Computed values

KCdScCl6 (P-31c); r²SCAN+rVV10; unit cell volume 506.3 Å³; number of atoms in the cell 18
nitratine (NaNO3) (R-3c); DFT (PBE); unit cell volume (hexagonal axes, Z = 6) 395.1 Å³
HfTiSe4 (P-4m2); r2SCAN meta-GGA; unit cell volume (6 atoms) 135.9 Å³
Ba4SnSiO8 (Pm); OFR2; unit cell volume 252.2 Å³; number of formula units Z 1; volume per atom 18.02 Å³
Sc2O3 (P63/mmc); HSE06 hybrid DFT; unit cell volume (10 atoms) 122.1 Å³; volume per atom 12.21 Å³
Li4CuNI2 (Immm); rev-vdW-DF2; unit cell volume 324.1 Å³; number of atoms in the cell 16
Rh4Zn3Ge (R-3m); r2SCAN meta-GGA; unit cell volume (hexagonal axes) 319.9 Å³; number of atoms in the cell 24
Ta2CuCS2 (P3m1); HSE12s; unit cell volume (6 atoms) 87.63 Å³; volume per atom 14.61 Å³
Pb5SSe4 (C2/m); AM05; unit cell volume 560.0 Å³; number of atoms in the cell 20
rhombohedral double perovskite Ba2BiTaO6; MACE-MPA-0+D3(BJ) (machine-learned potential); unit cell volume (hexagonal axes) 481.2 Å³; number of formula units Z 3; volume per atom 16.04 Å³
CaTiF6 (Fm-3m); r²SCAN-L; unit cell volume (32 atoms) 559.6 Å³; volume per atom 17.49 Å³
chalcopyrite LiInSe2; r2SCAN meta-GGA; unit cell volume 421.2 Å³; number of atoms in the cell 16
Ni2PdSn (P63/mmc); DFT (PBEsol); unit cell volume 113.4 Å³; number of atoms in the cell 8
Sr2ZnBi2 (Cmc21); r²SCAN0; unit cell volume (20 atoms) 676.8 Å³
LaRhGe (P-6m2); optPBE-vdW; unit cell volume (3 atoms) 67.93 Å³
Cs2LiYF6 (Fm-3m); DFT-LDA; unit cell volume (Z = 4) 624.0 Å³